Rb2Zn2AsSb (P-6m2) | WC | cell volume 184.0 Å³ | number of atoms in the cell 6
ThPdAl₃ (I4mm) | DFT (r2SCAN) | cell volume 196.6 Å³ | number of atoms in the cell 10
MnCr₂S₄ (Imma) | DFT (r2SCAN) | cell volume (28 atoms) 490.8 Å³ | volume per atom 17.53 Å³
NbPdS₂ (P6̄m2) | hybrid DFT (HSE06) | cell volume (4 atoms) 70.73 Å³
VW2 (I4/mmm) | BEEF-vdW | cell volume (Z = 2) 91.21 Å³
YIr₃B (Pc) | DFT (r2SCAN) | cell volume (Z = 12) 904.2 Å³ | volume per atom 15.07 Å³
Ti₂NbMoS₈ (Pmm2) | rev-vdW-DF2 | cell volume (Z = 1) 224.3 Å³ | volume per atom 18.69 Å³
Pt₅SnSi (P4/mmm) | DFT (LDA) | cell volume 108.7 Å³ | number of formula units Z 1 | volume per atom 15.53 Å³
Na₂CuBiF₆ (P4/mmm) | DFT (PBEsol) | cell volume (Z = 1) 174.5 Å³
tetragonal WO₃ (P4/ncc) | hybrid DFT (HSE06) | cell volume 219.3 Å³ | number of formula units Z 4 | volume per atom 13.71 Å³
LaAuTe (F4̄3m) | DFT (PBE) | cell volume 409.1 Å³ | number of formula units Z 4
Ti2MnCo9 (R3m) | DFT (r2SCAN) | cell volume (hexagonal axes, Z = 3) 420.8 Å³
CsCl-type RhFe | TM | cell volume (2 atoms) 26.42 Å³
Sr4Hg3Ga (Pmm2) | DFT (PBEsol) | cell volume 252.2 Å³ | number of atoms in the cell 8 | volume per atom 31.53 Å³
Ca₃La₂Pd₄ (P2₁/c) | DFT (r2SCAN) | cell volume 453.2 Å³ | number of formula units Z 2
CuAu₇ (C2/m) | DFT (r2SCAN) | cell volume 273.1 Å³ | number of atoms in the cell 16
AlBNAs (P6̄m2) | PBE+D3 | cell volume 63.11 Å³ | number of atoms in the cell 4
ordered RhIn₀.₂Al₀.₈ (P4/mmm) | DFT (PBEsol) | cell volume (10 atoms) 137.7 Å³
HfTa₃Pd₂Si₄ (Cm) | hybrid DFT (HSE06) | cell volume 306.1 Å³ | number of formula units Z 2 | volume per atom 15.31 Å³
C₄H₆CdClN₃O₃S (P1̄) | r²SCAN+rVV10 | cell volume (Z = 2) 400.5 Å³
CaLaScO₄ (I4mm) | DFT (r2SCAN) | cell volume (Z = 2) 206.6 Å³
Pb₂ZnTe₃ (I4̄m2) | PET-MAD-S 1.6 (machine-learned potential) | cell volume 479.9 Å³ | number of formula units Z 2
post-perovskite MgGeO₃ | r²SCAN-L | cell volume (20 atoms) 183.2 Å³ | volume per atom 9.161 Å³
CaSc₂O₄ (Pnma) | SCAN | cell volume (Z = 4) 326.5 Å³